Computed values

RbFe₂P₂ (I4/mmm, No. 139), point defect Bᵢ
functional: DFT-r2SCAN
relaxation volume of one B interstitial: 14.8 Å^3
difference in total cell magnetic moment (with minus without one interstitial B atom): 0.00 μB

K₂(OH)Cl (P2₁/m, No. 11)
functional: DFT-r2SCAN
H quadrupolar coupling magnitude: 0.319 MHz
highest ν_NQR(H): 0.239 MHz
chlorine electric field gradient (Vzz): -0.63 ×10²¹ V/m²
asymmetry parameter of the electric field gradient at Cl: 0.18
Cl quadrupolar coupling magnitude: 1.24 MHz
highest ν_NQR(Cl): 0.622 MHz

Ru2FeSi (Fm-3m)
functional: DFT-r2SCAN
mass density: 9.38 g/cm^3
signed distance to the hull of all other phases (positive above): -75 meV/atom
E_coh per atom: 5.94 eV atom⁻¹
DOS at EF: 0.51 per eV per atom

FePd3As2 (C2/m)
functional: DFT-r2SCAN
fractional change in magnetic moment per fractional change in volume: 2.41
B: 118 GPa

half-Heusler HfIrSb
functional: DFT-r2SCAN
εs: 20.1

Mn5(SO3)2(SO4)(OH)4·2H2O (P21/m)
functional: r2SCAN+U
number of 2p electrons per oxygen atom in filled states: 5.0
VBM-referenced center of mass of the occupied O 2p partial DOS: -4.75 eV

Cu2Hg2SF6 (Fd-3m)
functional: DFT-r2SCAN
m(Cu): 0.78 μB
m(F): 0.08 μB

Pd5InBi2 (I4/mmm)
functional: DFT-r2SCAN
lightness (L*): 82
redness (a*): 0.00
CIE 1976 b* coordinate: 1
C*ab: 1